intermetallic SrZn2Ga in Amm2 was studied in r²SCAN, where its Fermi-level DOS projected onto Sr 4d orbitals (per eV per Sr atom) equals 0.55, its Fermi-level DOS projected onto Zn 3d orbitals (per eV per Zn atom) equals 0.009, its Fermi-level DOS projected onto Ga 4s orbitals (per eV per Ga atom) equals 0.038 and its Fermi-level DOS projected onto Ga 4p orbitals (per eV per Ga atom) equals 0.37.
intermetallic ScZrNiZn in F-43m was studied in r²SCAN, where its Fermi-level DOS projected onto Sc 3d orbitals (per eV per Sc atom) equals 0.82, its Fermi-level DOS projected onto Zr 4d orbitals (per eV per Zr atom) equals 1.28, its Fermi-level DOS projected onto Ni 3d orbitals (per eV per Ni atom) equals 0.58 and its Fermi-level DOS projected onto Zn 3d orbitals (per eV per Zn atom) equals 0.016.
Within r²SCAN, intermetallic LaPtZn2 in Cmcm is found to have a Fermi-level DOS projected onto La 5d orbitals (per eV per La atom) of 0.74, a Fermi-level DOS projected onto La 4f orbitals (per eV per La atom) of 0.11, a Fermi-level DOS projected onto Pt 5d orbitals (per eV per Pt atom) of 0.14 and a Fermi-level DOS projected onto Zn 3d orbitals (per eV per Zn atom) of 0.008.
Within r²SCAN, intermetallic Ca3Pd5Al2 in P4/mbm is found to have a Fermi-level DOS projected onto Ca 3d orbitals (per eV per Ca atom) of 0.33, a Fermi-level DOS projected onto Pd 4d orbitals (per eV per Pd atom) of 0.23 and a Fermi-level DOS projected onto Al 3p orbitals (per eV per Al atom) of 0.61.
intermetallic Ca3Mg4Zn4 in Immm was studied in r²SCAN, where its Fermi-level DOS projected onto Ca 3d orbitals (per eV per Ca atom) equals 0.76 and its Fermi-level DOS projected onto Zn 3d orbitals (per eV per Zn atom) equals 0.005.
Within r²SCAN, intermetallic Ca3Sn in P63/mmc is found to have a Fermi-level DOS projected onto Ca 3d orbitals (per eV per Ca atom) of 0.27, a Fermi-level DOS projected onto Sn 5s orbitals (per eV per Sn atom) of 0.002 and a Fermi-level DOS projected onto Sn 5p orbitals (per eV per Sn atom) of 0.048.
Within r²SCAN, Ca2BiPtO6 (calcium bismuth platinum oxide) in P21/c is found to have a Fermi-level DOS projected onto Ca 3d orbitals (per eV per Ca atom) of 0.007, a Fermi-level DOS projected onto Bi 6s orbitals (per eV per Bi atom) of 0.12, a Fermi-level DOS projected onto Bi 6p orbitals (per eV per Bi atom) of 0.002, a Fermi-level DOS projected onto Pt 5d orbitals (per eV per Pt atom) of 0.11 and a Fermi-level DOS projected onto O 2p orbitals (per eV per O atom) of 0.078.
Within r²SCAN, intermetallic Co3Ni2 in R-3m is found to have a Fermi-level DOS projected onto Co 3d orbitals (per eV per Co atom) of 0.74 and a Fermi-level DOS projected onto Ni 3d orbitals (per eV per Ni atom) of 0.88.
Within r²SCAN, CoPt3Sb8 in R-3 is found to have a Fermi-level DOS projected onto Co 3d orbitals (per eV per Co atom) of 0.44, a Fermi-level DOS projected onto Pt 5d orbitals (per eV per Pt atom) of 0.048, a Fermi-level DOS projected onto Sb 5s orbitals (per eV per Sb atom) of 0.016 and a Fermi-level DOS projected onto Sb 5p orbitals (per eV per Sb atom) of 0.32.
Pu2I5 (plutonium iodide) in C2/c was studied in r2SCAN+U, where its Fermi-level DOS projected onto Pu 6d orbitals (per eV per Pu atom) equals 0.074, its Fermi-level DOS projected onto Pu 5f orbitals (per eV per Pu atom) equals 3.74 and its Fermi-level DOS projected onto I 5p orbitals (per eV per I atom) equals 0.064.
SrPdAgGe2 in I-4m2 was studied in r²SCAN, where its Fermi-level DOS projected onto Sr 4d orbitals (per eV per Sr atom) equals 0.43, its Fermi-level DOS projected onto Pd 4d orbitals (per eV per Pd atom) equals 0.36, its Fermi-level DOS projected onto Ag 4d orbitals (per eV per Ag atom) equals 0.10, its Fermi-level DOS projected onto Ge 4s orbitals (per eV per Ge atom) equals 0.049 and its Fermi-level DOS projected onto Ge 4p orbitals (per eV per Ge atom) equals 0.50.
intermetallic Y3MnRh8 in R3m was studied in r²SCAN, where its Fermi-level DOS projected onto Y 4d orbitals (per eV per Y atom) equals 0.31, its Fermi-level DOS projected onto Mn 3d orbitals (per eV per Mn atom) equals 0.11 and its Fermi-level DOS projected onto Rh 4d orbitals (per eV per Rh atom) equals 0.64.
Within r²SCAN, La4CoSnBi in Cmcm is found to have a Fermi-level DOS projected onto Bi 6p orbitals (per eV per Bi atom) of 0.051.
Within r²SCAN, intermetallic Ti3Ir4Zn in Pmma is found to have a Fermi-level DOS projected onto Ti 3d orbitals (per eV per Ti atom) of 0.91, a Fermi-level DOS projected onto Ir 5d orbitals (per eV per Ir atom) of 0.65 and a Fermi-level DOS projected onto Zn 3d orbitals (per eV per Zn atom) of 0.011.
intermetallic Zr5Ru6Ga in Immm was studied in r²SCAN, where its Fermi-level DOS projected onto Zr 4d orbitals (per eV per Zr atom) equals 0.15, its Fermi-level DOS projected onto Ru 4d orbitals (per eV per Ru atom) equals 0.15, its Fermi-level DOS projected onto Ga 4s orbitals (per eV per Ga atom) equals 0.032 and its Fermi-level DOS projected onto Ga 4p orbitals (per eV per Ga atom) equals 0.18.
LaNiSn3 in I4mm was studied in r²SCAN, where its Fermi-level DOS projected onto La 5d orbitals (per eV per La atom) equals 0.28, its Fermi-level DOS projected onto La 4f orbitals (per eV per La atom) equals 0.11, its Fermi-level DOS projected onto Ni 3d orbitals (per eV per Ni atom) equals 0.21, its Fermi-level DOS projected onto Sn 5s orbitals (per eV per Sn atom) equals 0.044 and its Fermi-level DOS projected onto Sn 5p orbitals (per eV per Sn atom) equals 0.17.
Within r²SCAN, intermetallic Cr2Pd4Au3 in C2/m is found to have a Fermi-level DOS projected onto Cr 3d orbitals (per eV per Cr atom) of 1.00, a Fermi-level DOS projected onto Pd 4d orbitals (per eV per Pd atom) of 0.38 and a Fermi-level DOS projected onto Au 5d orbitals (per eV per Au atom) of 0.12.
Within r²SCAN, Tb2Fe17N3 in R-3m is found to have a Fermi-level DOS projected onto Tb 5d orbitals (per eV per Tb atom) of 0.32, a Fermi-level DOS projected onto Fe 3d orbitals (per eV per Fe atom) of 0.34 and a Fermi-level DOS projected onto N 2p orbitals (per eV per N atom) of 0.26.
Within r²SCAN, intermetallic CrPd4Cu in P4/mmm is found to have a Fermi-level DOS projected onto Cr 3d orbitals (per eV per Cr atom) of 0.68, a Fermi-level DOS projected onto Pd 4d orbitals (per eV per Pd atom) of 0.54 and a Fermi-level DOS projected onto Cu 3d orbitals (per eV per Cu atom) of 0.19.
ordered Sr0.5Ca0.5Au3 in Pm-3 was studied in r²SCAN, where its Fermi-level DOS projected onto Sr 4d orbitals (per eV per Sr atom) equals 0.38, its Fermi-level DOS projected onto Ca 3d orbitals (per eV per Ca atom) equals 0.24 and its Fermi-level DOS projected onto Au 5d orbitals (per eV per Au atom) equals 0.049.
Within r2SCAN+rVV10, PrYbSe3 (praseodymium ytterbium selenide) in Cmcm is found to have a Fermi-level DOS projected onto Pr 5d orbitals (per eV per Pr atom) of 0.015, a Fermi-level DOS projected onto Yb 5d orbitals (per eV per Yb atom) of 0.018, a Fermi-level DOS projected onto Yb 4f orbitals (per eV per Yb atom) of 1.11 and a Fermi-level DOS projected onto Se 4p orbitals (per eV per Se atom) of 0.11.
V4MoS8 in P63/mmc was studied in r²SCAN, where its Fermi-level DOS projected onto Mo 4d orbitals (per eV per Mo atom) equals 0.30, its Fermi-level DOS projected onto V 3d orbitals (per eV per V atom) equals 0.092 and its Fermi-level DOS projected onto S 3p orbitals (per eV per S atom) equals 0.021.
DyCu2Ge2 (dysprosium copper germanide) in I4/mmm was studied in r²SCAN, where its Fermi-level DOS projected onto Dy 5d orbitals (per eV per Dy atom) equals 0.37, its Fermi-level DOS projected onto Cu 3d orbitals (per eV per Cu atom) equals 0.080, its Fermi-level DOS projected onto Ge 4s orbitals (per eV per Ge atom) equals 0.017 and its Fermi-level DOS projected onto Ge 4p orbitals (per eV per Ge atom) equals 0.22.
Within r²SCAN, intermetallic AuBi in Cmcm is found to have a Fermi-level DOS projected onto Au 5d orbitals (per eV per Au atom) of 0.092, a Fermi-level DOS projected onto Bi 6s orbitals (per eV per Bi atom) of 0.023 and a Fermi-level DOS projected onto Bi 6p orbitals (per eV per Bi atom) of 0.58.
Sc2MgPd4Al in R-3m was studied in r²SCAN, where its Fermi-level DOS projected onto Sc 3d orbitals (per eV per Sc atom) equals 0.76, its Fermi-level DOS projected onto Pd 4d orbitals (per eV per Pd atom) equals 0.21 and its Fermi-level DOS projected onto Al 3p orbitals (per eV per Al atom) equals 0.67.
Within r²SCAN, intermetallic SrZrPt2Ga2 in P-3m1 is found to have a Fermi-level DOS projected onto Sr 4d orbitals (per eV per Sr atom) of 0.33, a Fermi-level DOS projected onto Zr 4d orbitals (per eV per Zr atom) of 1.02, a Fermi-level DOS projected onto Pt 5d orbitals (per eV per Pt atom) of 0.35, a Fermi-level DOS projected onto Ga 4s orbitals (per eV per Ga atom) of 0.016 and a Fermi-level DOS projected onto Ga 4p orbitals (per eV per Ga atom) of 0.72.
ordered Ba0.5Sr0.5Mg in Cm was studied in r²SCAN, where its Fermi-level DOS projected onto Ba 5d orbitals (per eV per Ba atom) equals 1.08 and its Fermi-level DOS projected onto Sr 4d orbitals (per eV per Sr atom) equals 0.96.
intermetallic La2PtCuZn4 in Amm2 was studied in r²SCAN, where its Fermi-level DOS projected onto La 5d orbitals (per eV per La atom) equals 0.72, its Fermi-level DOS projected onto La 4f orbitals (per eV per La atom) equals 0.11, its Fermi-level DOS projected onto Pt 5d orbitals (per eV per Pt atom) equals 0.13, its Fermi-level DOS projected onto Cu 3d orbitals (per eV per Cu atom) equals 0.046 and its Fermi-level DOS projected onto Zn 3d orbitals (per eV per Zn atom) equals 0.008.
Within r²SCAN, intermetallic BaIr6Ga12 in R-3m is found to have a Fermi-level DOS projected onto Ba 5d orbitals (per eV per Ba atom) of 0.22, a Fermi-level DOS projected onto Ir 5d orbitals (per eV per Ir atom) of 0.27, a Fermi-level DOS projected onto Ga 4s orbitals (per eV per Ga atom) of 0.035 and a Fermi-level DOS projected onto Ga 4p orbitals (per eV per Ga atom) of 0.20.
Within r2SCAN+U, Bi2MnF11 (bismuth manganese fluoride) in C2/c is found to have a Fermi-level DOS projected onto Bi 6s orbitals (per eV per Bi atom) of 0.25, a Fermi-level DOS projected onto Bi 6p orbitals (per eV per Bi atom) of 0.023, a Fermi-level DOS projected onto Mn 3d orbitals (per eV per Mn atom) of 0.042 and a Fermi-level DOS projected onto F 2p orbitals (per eV per F atom) of 0.090.
Within r²SCAN, intermetallic Hf2Co4Ga3 in C2/m is found to have a Fermi-level DOS projected onto Hf 5d orbitals (per eV per Hf atom) of 0.38, a Fermi-level DOS projected onto Co 3d orbitals (per eV per Co atom) of 0.34, a Fermi-level DOS projected onto Ga 4s orbitals (per eV per Ga atom) of 0.016 and a Fermi-level DOS projected onto Ga 4p orbitals (per eV per Ga atom) of 0.16.
Within r²SCAN, Mg3Au4Zn in P4/mmm is found to have a Fermi-level DOS projected onto Au 5d orbitals (per eV per Au atom) of 0.047 and a Fermi-level DOS projected onto Zn 3d orbitals (per eV per Zn atom) of 0.004.